Calculated properties

formula, space group, functional, remark, result
trigonal YMg3N3, P-31m, DFT-r2SCAN, -, total magnetic moment 0.00 μB/formula unit
monoclinic Hg2InBi5, Cm, r2SCAN+rVV10, -, total magnetic moment 0.00 μB/formula unit
tetragonal BaNi4Si4, I4/m, DFT-r2SCAN, -, magnetic moment 0.00 μB per formula unit
spinel ZnCr2S4, -, rev-vdW-DF2, in its own antiferromagnetic order, net moment per formula unit 0.00 μB